Computed values

When Al₇P₄As₂Sb (Cm) is calculated with PBE+D3(BJ), the unit cell volume is 623.5 Å³ and the number of atoms in the cell is 28.

When the Cs-Hg-Bi compound CsHg₄Bi₃ (P4/mmm) is calculated with r2SCAN, the unit cell volume is 270.5 Å³ and the number of formula units Z is 1.

When Sc₄B₂SbTe (P6̄m2) is calculated with r2SCAN, the unit cell volume (8 atoms) is 157.4 Å³.

When rutile TiO₂ is calculated with HISS, the unit cell volume (6 atoms) is 61.00 Å³ and the volume per atom is 10.17 Å³.

We ran r2SCAN on tungsten ruthenium silicide (WRu₃Si₄) (R3) and found that its unit cell volume (hexagonal axes) is 319.9 Å³ and its number of atoms in the cell is 24.

When the Zr-Ta-Ru compound ZrTaRu₂ (Fm3̄m) is calculated with AM05, the unit cell volume (Z = 4) is 257.3 Å³ and the volume per atom is 16.08 Å³.

We ran r2SCAN+D3 on MgOHCl (P6₃mc) and found that its unit cell volume (Z = 2) is 100.0 Å³.

We ran r2SCAN on AuAsSe (P1) and found that its unit cell volume is 135.9 Å³ and its number of atoms in the cell is 6.

We ran r2SCAN on gallium aluminum nitride (Ga₅AlN₆) (Cmmm) and found that its unit cell volume (24 atoms) is 220.7 Å³.

When titanium aluminum nitride (TiAlN₂) (P3m1) is calculated with r2SCAN, the unit cell volume is 45.45 Å³ and the number of atoms in the cell is 4.

We ran r2SCAN on Gd₄GeO₈ (Pnma) and found that its unit cell volume (52 atoms) is 733.7 Å³.

We ran MACE-MPA-0 (machine-learned potential) on strontium lanthanum niobium oxide (Sr₂LaNbO₆) (C2/m) and found that its unit cell volume (Z = 2) is 312.2 Å³ and its volume per atom is 15.61 Å³.

We ran HSE06 on sodium lithium aluminum telluride (NaLiAl₂Te₄) (I4̄) and found that its unit cell volume is 516.5 Å³ and its number of formula units Z is 2.

When vanadium tin germanide (V₃SnGe₅) (C2) is calculated with MACE-MPA-0 (machine-learned potential), the unit cell volume is 277.9 Å³ and the number of formula units Z is 2.

When lithium zinc nitride (Li₆Zn₃N₄) (P3m1) is calculated with r2SCAN, the unit cell volume is 127.7 Å³ and the number of formula units Z is 1.

When rhodium iridium boride (Rh₆IrB₃) (Cmc2₁) is calculated with r2SCAN, the unit cell volume (40 atoms) is 466.4 Å³.

When the Ti-Mo-Au compound Ti₂MoAu (P4/mmm) is calculated with r2SCAN, the unit cell volume (Z = 1) is 64.96 Å³.

We ran r2SCAN on holmium manganese silicide (HoMn₂Si₂) (I4/mmm) and found that its unit cell volume is 155.9 Å³ and its number of formula units Z is 2.

We ran RPBE on nickel ruthenium silicide (NiRu₃Si₈) (Pm3̄m) and found that its unit cell volume is 179.4 Å³, its number of formula units Z is 1 and its volume per atom is 14.95 Å³.

We ran r2SCAN+rVV10 on V3AlBi (Pm) and found that its unit cell volume is 708.4 Å³ and its number of atoms in the cell is 40.

We ran r2SCAN on the Ca-Zn-In compound Ca₆Zn₂In (Immm) and found that its unit cell volume (Z = 4) is 1132 Å³.

We ran r2SCAN on cesium platinum sulfide (Cs₂Pt₃S₄) (Fmmm) and found that its unit cell volume is 986.3 Å³ and its number of atoms in the cell is 36.

We ran r2SCAN+rVV10 on barium magnesium tin selenide (BaMgSn₂Se₆) (C2/c) and found that its unit cell volume is 1172 Å³ and its number of formula units Z is 4.

When HgTlInSnI4 (Cm) is calculated with r2SCAN+SOC, the unit cell volume is 623.2 Å³ and the number of formula units Z is 2.